DFT results

| Compound | Symmetry | Functional | Result |
|---|---|---|---|
| Cs3ClBr2 | Immm | HSE06 hybrid DFT | unit cell volume 571.7 Å³; number of formula units Z 2 |
| lithium tin oxide (Li$_{6}$Sn$_{4}$O$_{11}$) | P$\bar{1}$ | r2SCAN meta-GGA | unit cell volume 225.1 Å³; number of formula units Z 1; volume per atom 10.72 Å³ |
| Cu$_{2}$FeO$_{2}$(BO$_{3}$) ludwigite | - | r²SCAN+U | cell volume V 352.8 Å³; number of formula units Z 4 |
| CuAuLi$_{8}$ intermetallic | I4$_{1}$/a | r2SCAN meta-GGA | conventional cell volume 638.7 Å³; number of formula units Z 4 |
| WMg$_{6}$ intermetallic | Fm$\bar{3}$m | DFT-LDA | cell volume 588.5 Å³; number of atoms in the cell 28 |
| ZrWGe | Ima2 | DFT (PBEsol) | unit cell volume (Z = 4) 203.8 Å³ |
| Zr$_{3}$C$_{2}$P | P6$_{3}$/mmc | PET-MAD-S 1.6 (machine-learned potential) | volume of the unit cell 178.3 Å³; number of formula units Z 2; volume per atom 14.86 Å³ |
| LiAg7Cd4Si4S16 | P1 | r²SCANh | cell volume V (32 atoms) 705.6 Å³; volume per atom 22.05 Å³ |
| strontium palladium arsenide (SrPdAs) | Cmcm | optB88-vdW | volume of the unit cell (Z = 4) 291.3 Å³ |
| SrHfAu$_{2}$Ga$_{2}$ intermetallic | P$\bar{6}$m2 | PET-OMat-S (machine-learned potential) | cell volume V 130.9 Å³; number of formula units Z 1 |
| SrBe2(PO4)2 | R3 | r2SCAN meta-GGA | conventional cell volume (hexagonal axes) 499.2 Å³; number of atoms in the cell 39 |
| calcium zinc oxide (Ca$_{3}$ZnO$_{4}$) | R$\bar{3}$m | r2SCAN meta-GGA | volume of the unit cell (hexagonal axes, Z = 3) 305.5 Å³ |
| Sc4TiVCo6 | C2/m | PET-OMat-S (machine-learned potential) | conventional cell volume (Z = 2) 345.5 Å³ |
| In$_{2}$PSb | R3m | DFT (PBE) | unit cell volume (hexagonal axes) 375.7 Å³; number of atoms in the cell 12; volume per atom 31.31 Å³ |
| magnesium platinum chloride (MgPtCl$_{6}$) | C2/m | r²SCAN+rVV10 | unit cell volume 365.8 Å³; number of atoms in the cell 16 |
| barium holmium cobalt oxide (BaHoCo$_{4}$O$_{7}$) | Cmc2$_{1}$ | r²SCAN+U | volume of the unit cell 708.8 Å³; number of atoms in the cell 52 |
| Hf$_{4}$RhPd intermetallic | Cmmm | r2SCAN meta-GGA | unit cell volume (12 atoms) 227.0 Å³ |
| Sn$_{3}$Ge$_{12}$Pb | P3m1 | r2SCAN meta-GGA | cell volume (16 atoms) 418.2 Å³ |
| CdHgSSe | P222$_{1}$ | DFT (PBEsol) | conventional cell volume (8 atoms) 214.8 Å³; volume per atom 26.85 Å³ |
| cadmium zinc oxide (CdZn$_{3}$O$_{4}$) | Cm | DFT-LDA | volume of the unit cell 194.8 Å³; number of formula units Z 2 |
| Rh$_{2}$Cu intermetallic | P$\bar{3}$m1 | r2SCAN meta-GGA | volume of the conventional unit cell 39.42 Å³; number of formula units Z 1; volume per atom 13.14 Å³ |
| BaCuSn intermetallic | P4/nmm | PET-OMat-S (machine-learned potential) | cell volume 175.8 Å³; number of formula units Z 2 |
| iron aluminum boride (Fe$_{3}$Al$_{2}$B$_{2}$) | Cmmm | r2SCAN meta-GGA | unit-cell volume (Z = 2) 140.0 Å³; volume per atom 10.00 Å³ |
| Na₃PrI₆ | C2, No. 5 | r²SCAN+rVV10 | cell volume (20 atoms) 771.4 Å³ |